Computed values

Formula; Space group; Method; Magnetic moment per atom [μ_B/atom]
Te2Se; P3m1; optB86b-vdW; 0.00
CuMn2Ge2O6(OH)4; P21/c; DFT-r2SCAN; 0.00
Th3PN3; P63mc; DFT-PBE; 0.00
CeCu2In; Fm-3m; DFT-PBE; 0.00
YAg2Si2; I4/mmm; DFT-r2SCAN; 0.00
TcN2Cl4; I4/m; r2SCAN+rVV10; 0.00
YAgSn2; I4/mcm; DFT-r2SCAN; 0.00
ZrSi; Fm-3m; DFT-r2SCAN; 0.00
In2Te3; Imm2; r2SCAN+rVV10; 0.00
UO3; Pm-3m; DFT-r2SCAN; 0.00
Ba3Au2F4; Cmmm; r2SCAN+rVV10; 0.00
quadruple perovskite LaCu3Cr4O12; -; DFT-r2SCAN; 0.00